First-principles data

| formula | symmetry | system | theory | remark | result |
|---|---|---|---|---|---|
| Fr2SnCl4 | I4/mmm | - | DFT (PBEsol) | - | atomic volume 38 Å^3/atom |
| CeNBr | P4/nmm | - | r2SCAN+rVV10 shifted to the HSE06 gap | - | refractive index at 589 nm (E ⊥ c) 3.25; c-axis refractive index at 589 nm 2.92 |
| Au4Sb2O5 | Pnna | - | r2SCAN meta-GGA | - | net magnetic moment μ 0.0 μ_B/atom |
| Sc2CrH6 | Fm-3m | - | HSE06 hybrid DFT | - | length of lattice vector a 6.508 Å; calculated density 3.565 g/cm³; mean nearest-neighbour distance 1.818 Å; minimum distance between any two atoms 1.680 Å |
| Bi3AuO6 | P2/m | - | r2SCAN meta-GGA | without LO-TO splitting | top zone-centre optical mode 602 cm^-1 |
| BiMnPa2O8 | I-4 | - | r2SCAN meta-GGA | - | E_hull 113 meV/atom; atomization energy per atom 6.28 eV atom⁻¹; calculated density 8.92 g/cm³; heat of formation with spin-orbit effects included -2.838 eV atom⁻¹ |
| Bi2CuPaS6 | R3 | - | r2SCAN meta-GGA | - | r2SCAN Eg w/o SOC 1.48 eV |
| Sr3Mo2O7 | Immm | - | r2SCAN+U | - | net magnetic moment μ 0.0 μ_B/atom |
| CaLaBi6 | P4/mmm | (001) facet, CaBi termination above 2 Bi | r2SCAN+rVV10 | - | WF 3.5 eV |
| CrGeSbO6 | P42nm | at 300 K | r2SCAN+U | - | median mean free path of heat-carrying phonons 120 nm; median group velocity of heat-carrying phonons 4.3 km s⁻¹; τ_median of heat-conducting phonons 22 ps |
| TeS | P1 | holes | HSE06+SOC | - | maximum power factor per unit relaxation time (PF/τ) at room temperature 18 ×10¹⁰ W/(m K² s); maximum power factor per unit relaxation time (PF/τ) at 600 K 47 ×10¹⁰ W/(m K² s); maximum power factor per unit relaxation time (PF/τ) at 900 K 69 ×10¹⁰ W/(m K² s) |
| bismuth indate | R3c | - | r2SCAN meta-GGA | signs depend on the cell's orientation | d31 coefficient for second-harmonic generation -6.86 pm/V; d33 coefficient for second-harmonic generation -5.00 pm/V; d22 coefficient for second-harmonic generation -2.20 pm/V |
| CdI2-type magnesium iodide | - | - | r2SCAN+rVV10 | - | r2SCAN phonon thermal conductivity in the a direction at room temperature from Boltzmann transport theory 3.76 W/(m K); lattice contribution to the thermal conductivity along b at room temperature (Boltzmann transport, r2SCAN meta-GGA) 3.76 W/(m K); c-axis phonon thermal conductivity κph at room temperature (Boltzmann transport equation, r²SCAN meta-GGA) 0.71 W/(m K); Λ50 at room temperature (phonon BTE, r2SCAN) 17.0 nm; isotopically pure average lattice thermal conductivity at room temperature (r2SCAN, BTE) 2.75 W/(m K); relative weight of four-phonon processes in the scattering of heat-conducting phonons at room temperature (r2SCAN Boltzmann transport) 11.0 % |
| Li3Ta8Os3Ir5Sn5Ge3 | Pmm2 | (001) facet | r2SCAN meta-GGA | may be polar | surface energy σ 2.5 J/m^2 |
| LaMg2Rh2 | I4/mmm | - | r2SCAN meta-GGA | - | EFG Vzz (La) 7.25 ×10²¹ V/m²; η of the EFG at La 0.00; magnitude of the La quadrupole coupling constant 36.1 MHz; highest La NQR frequency 7.74 MHz; EFG Vzz (Mg) 0.16 ×10²¹ V/m²; η of the EFG at Mg 0.00 |
| TeSe2 | Cmmm | - | r2SCAN+rVV10 | - | formation energy per atom 0.1 eV atom⁻¹ |